First-principles data

- As3InSr3 in Cmce, #64: r²SCAN+rVV10 E_above_hull 46 meV/atom, atomization energy per atom 3.70 eV/atom, density 4.73 g/cm³